First-principles data

Task: estimate the HSE06+D3 result for BaSiOTeSe in P212121.
Answer: atomic volume 25.9 Å³ per atom

Task: estimate the EAM (force field) result for γ-TiAl in P4/mmm.
Answer: atomic volume 16.7 Å³ per atom